First-principles data

Task: estimate the r²SCAN result for Ti7NbN8 (Fm-3m, no. 225).
Answer: entropy of lattice vibrations at 50 K 5 J/(mol K), entropy of lattice vibrations at 100 K 45 J/(mol K), entropy of lattice vibrations at 200 K 157 J/(mol K), entropy of lattice vibrations at 298 K 262 J/(mol K), entropy of lattice vibrations at 600 K 499 J/(mol K) and entropy of lattice vibrations at 1000 K 693 J/(mol K)